First-principles data

With PBEsol+DMFT, we obtain for VPt$_2$SSe$_5$ [Cm] an electronic specific heat coefficient C$_{el}$/T of 61.659 mJ/(mol K²).
Calculations on BaSnOTe [Pnma] with r²SCAN+rVV10 yield a S$_{vib}$ at 50 K of 29.2 J/(mol K), a S$_{vib}$ at 100 K of 70.4 J/(mol K), a S$_{vib}$ at 200 K of 125.2 J/(mol K), a S$_{vib}$ at 298 K of 161.2 J/(mol K), a S$_{vib}$ at 600 K of 228.0 J/(mol K) and a S$_{vib}$ at 1000 K of 278.4 J/(mol K).
With r²SCAN, we obtain for dihafnium sulfide (Hf2S) [P-3m1] a 298.15 K entropy of 99.09 J/(mol K).
With r²SCAN+rVV10, harmonic, we obtain for TeSe$_3$O [P1] a maximum phonon frequency (r2SCAN) of 725 cm^-1, a r2SCAN phonon entropy S$_{ph}$(298 K) of 187.0 J/(mol K), a largest-magnitude imaginary frequency in the r2SCAN phonon spectrum (shown as negative, 0 if none) of 0 cm^-1, a Te phonon band center from r2SCAN of 138 cm^-1 and a ⟨F⟩_Te (r²SCAN) of 236 N/m.
Calculations on B2 RhGa [Pm-3m] with PBEsol+DMFT yield an electronic specific heat coefficient C$_{el}$/T of 1.582 mJ/(mol K²).
With r²SCAN, we obtain for Zr$_2$Rh$_4$Zn$_3$ intermetallic [C2/m] an E$_{hull}$ of 77 meV/atom, a cohesive energy per atom of 4.87 eV per atom, a N(E$_F$) of 0.42 per eV per atom, a bare linear specific-heat coefficient γ$_b$ of 8.91 mJ/(mol K²) and a crystallographic density D$_x$ of 9.52 g cm⁻³.
Calculations on MnPd5Si [P4/mmm] with r²SCAN yield an E$_{hull}$ of 3 meV/atom, a cohesive energy per atom of 4.60 eV per atom, a N(E$_F$) of 0.25 per eV per atom, a bare linear specific-heat coefficient γ$_b$ of 4.13 mJ/(mol K²) and a crystallographic density D$_x$ of 9.71 g cm⁻³.
With r²SCAN+U, we obtain for Mg2V3O8 [C2/m] a S$_{vib}$ at 50 K of 6 J/(mol K), a S$_{vib}$ at 100 K of 35 J/(mol K), a S$_{vib}$ at 200 K of 122 J/(mol K), a S$_{vib}$ at 298 K of 205 J/(mol K), a S$_{vib}$ at 600 K of 396 J/(mol K) and a S$_{vib}$ at 1000 K of 552 J/(mol K).
Calculations on C10H8Br4Cu2S8 [P21/c] with r²SCAN+rVV10 yield an E$_{hull}$ of 157 meV/atom, a cohesive energy per atom of 4.21 eV per atom, a N(E$_F$) of 0.19 per eV per atom, a bare linear specific-heat coefficient γ$_b$ of 14.4 mJ/(mol K²) and a crystallographic density D$_x$ of 2.76 g cm⁻³.
With r²SCAN, we obtain for MnRhZn2 [Fm-3m] an E$_{hull}$ of 0.0 meV/atom, a cohesive energy per atom of 3.27 eV per atom, a N(E$_F$) of 0.28 per eV per atom, a bare linear specific-heat coefficient γ$_b$ of 2.64 mJ/(mol K²) and a crystallographic density D$_x$ of 8.80 g cm⁻³.
With r²SCAN, we obtain for the barium platinum germanide BaPtGe [Pnma] an E$_{hull}$ of 114 meV/atom, a cohesive energy per atom of 4.77 eV per atom, a N(E$_F$) of 0.22 per eV per atom, a bare linear specific-heat coefficient γ$_b$ of 1.56 mJ/(mol K²), a crystallographic density D$_x$ of 8.18 g cm⁻³ and a ΔE$_f$ with SOC of -0.888 eV per atom.
With PBEsol+DMFT, we obtain for the (100) surface of Pt$_6$Ni$_5$Al intermetallic [C2/m] (6.5 Å thin film) an electronic specific heat coefficient C$_{el}$/T of 210.7 mJ/(mol K²).
Calculations on the barium ruthenium iridium oxide Ba$_3$Ru$_2$IrO$_9$ [R-3m] with r²SCAN yield an E$_{hull}$ of 0.0 meV/atom, a cohesive energy per atom of 5.41 eV per atom, a N(E$_F$) of 0.19 per eV per atom, a bare linear specific-heat coefficient γ$_b$ of 6.8 mJ/(mol K²), a crystallographic density D$_x$ of 7.55 g cm⁻³ and a ΔE$_f$ with SOC of -1.990 eV per atom.
Calculations on Li$_2$PdAuCd$_4$ intermetallic [P4/mmm] with r²SCAN yield an E$_{hull}$ of 0.0 meV/atom, a cohesive energy per atom of 2.26 eV per atom, a N(E$_F$) of 0.28 per eV per atom, a bare linear specific-heat coefficient γ$_b$ of 5.28 mJ/(mol K²), a crystallographic density D$_x$ of 9.06 g cm⁻³ and a ΔE$_f$ with SOC of -0.392 eV per atom.
Calculations on the calcium palladium fluoride CaPdF$_6$ [R-3] with r²SCAN yield a heat capacity at constant volume (50 K) of 37.6 J/(mol K), a heat capacity at constant volume (100 K) of 82.4 J/(mol K), a heat capacity at constant volume (200 K) of 137.6 J/(mol K), a heat capacity at constant volume (298 K) of 164.0 J/(mol K), a heat capacity at constant volume (600 K) of 188.8 J/(mol K) and a heat capacity at constant volume (1000 K) of 195.2 J/(mol K).
With r²SCAN, we obtain for Mg$_5$In$_5$Ga$_2$ intermetallic [C2/m] an E$_{hull}$ of 62 meV/atom, a cohesive energy per atom of 2.26 eV per atom, a N(E$_F$) of 0.38 per eV per atom, a bare linear specific-heat coefficient γ$_b$ of 10.7 mJ/(mol K²) and a crystallographic density D$_x$ of 5.24 g cm⁻³.